BaTiTa2O8 (C2/m) / HSE06+BSE / binding energy of the lowest direct exciton 1.087 eV / energy of the lowest bright exciton 3.910 eV / refractive index at 589 nm with excitons 2.026
K<sub>2</sub>PbSnSb<sub>2</sub> (P3m1, No. 156), at the lattice parameters of K<sub>2</sub>PbSnAs<sub>2</sub> / DFT (PBEsol) / lowest optical phonon at the zone centre (negative if imaginary) 37.59 cm⁻¹
YbI<sub>2</sub> (P-3m1, No. 164), for T = 300 K / r2SCAN+rVV10 / lattice thermal conductivity within one 100 nm grain (a) 1.9 W/(m K) / lattice thermal conductivity within one 100 nm grain (b) 1.9 W/(m K) / lattice thermal conductivity within one 100 nm grain (c) 0.41 W/(m K)
C<sub>7</sub>H<sub>10</sub>NO<sub>5</sub>P (P-1, No. 2) / rVV10 / mean electron effective mass 3.39 electron masses
amorphous In<sub>0.8</sub>Al<sub>0.11</sub>Sn<sub>0.09</sub>O<sub>1.545</sub> / r2SCAN+rVV10 (remark: a learned potential made the glass) / density 6.52 g/cm³
SnAl4O7 (Pmn21), Au substituting for Sn, 1 in 4 / DFT (PBEsol) / substitution energy 4.58 eV
CsAtCl<sub>6</sub> (R-3m, No. 166) / r2SCAN shifted to the HSE06 gap + SOC / calculated onset above band gap 0.00 eV / onset of direct absorption at 10 per μm 2.31 eV / direct absorption at 589 nm 2.0 per μm / efficiency of an ideal solar cell 0.5 μm thick by direct absorption 20.6 %
ordered In<sub>0.2</sub>Al<sub>0.8</sub>Sb (I-4, No. 82) / DFT (r2SCAN) (remark: without LO-TO splitting) / highest zone-center phonon frequency 310 cm⁻¹
Hf<sub>2</sub>MoCo (P4/mmm, No. 123) / DFT (r2SCAN) / sizes of spin moments (with spin-orbit coupling, Co) 1.14 μB
Cs<sub>2</sub>InAcBr<sub>6</sub> (P2<sub>1</sub>/c, No. 14) / r2SCAN+rVV10 / mean Bader basin volume (Cs) 40.3 Å³ / mean Bader basin volume (In) 30.9 Å³ / mean Bader basin volume (Ac) 25.4 Å³ / mean Bader basin volume (Br) 44.9 Å³
Hf7ZrO16 (P-1), electrons / r2SCAN + SOC / highest power factor over relaxation time (300 K) 7.1 ×10¹⁰ W/(m K² s) / highest power factor over relaxation time (600 K) 13 ×10¹⁰ W/(m K² s) / highest power factor over relaxation time (900 K) 15 ×10¹⁰ W/(m K² s)
Ti<sub>4</sub>As<sub>3</sub> (I-43d, No. 220) / DFT (r2SCAN) / plasma energy 2.6 eV / root mean square Fermi speed 0.23 ×10⁶ m/s / states of both spins at Fermi level 0.81 per eV per atom / electron phonon coupling lambda 0.77 / transport electron phonon coupling 0.76 / phonon energy below which half of the transport coupling lies 21 meV
ordered Sn<sub>0.5</sub>Ge<sub>1.5</sub>C (P3m1, No. 156) / DFT (r2SCAN) / density of states within about 0.2 eV of the Fermi level 0.116 states/eV per atom
FeNi<sub>5</sub>Pd (Imm2, No. 44) / EAM (force field) / lowest optical phonon at the zone centre (negative if imaginary) 67.61 cm⁻¹
InAsSe<sub>3</sub> (Cmc2<sub>1</sub>, No. 36), conduction-band electrons / r2SCAN + SOC (remark: The undoped crystal's own electrons and holes change the coefficient by 10 μV/K or more up to 10¹⁸ per cm³ at 900 K, and the second set's often at heavier doping and lower temperature too. Those values hang on the gap, and on giving electrons and holes the same relaxation time. r2SCAN usually makes a gap too narrow. HSE06 gives these bands a gap of 1.12 eV) / Seebeck coefficient at 600 K (doping 1e+18 per cm³) -517 μV/K / Seebeck coefficient at 600 K (doping 1e+19 per cm³) -330 μV/K / Seebeck coefficient at 600 K (doping 1e+20 per cm³) -184 μV/K / Seebeck coefficient at 600 K (doping 1e+21 per cm³) -84 μV/K
MoNi<sub>3</sub> (Pmmm, No. 47) / hybrid DFT (HSE06) / calculated band gap 0.00 eV